{"formula": "CuTaO3", "sg": "C2/m", "xc": "r2SCAN", "average discharge voltage to a 0.05 V cutoff vs. Li metal [V]": 0.97, "Li storage capacity down to 0.05 V [mAh/g]": 596, "volume expansion on discharge to 0.05 V vs. Li metal [%]": 60}